[r2SCAN] hexagonal Rh₃Ca₅ (#193): plasma frequency = 2.76 eV, rms Fermi velocity = 3.97 ×10⁵ m/s, resistivity times mean free path = 26.9 ×10⁻¹⁶ Ω m², lowest plasma frequency = 1.55 eV, highest plasma frequency = 4.25 eV, resistivity times mean free path along best axis = 11.8 ×10⁻¹⁶ Ω m²
[r2SCAN] cubic IrMn₃ (#223) (remark: not the ground state; doubtful): lowest optical phonon at the zone centre (negative if imaginary) = 75.53 cm⁻¹
[PBEsol on HSE06 bands] gahnite (Al₂ZnO₄), p-type conduction: highest phonon energy = 103 meV
[r2SCAN] trigonal SnTaHfC (#164): bulk modulus = 162 GPa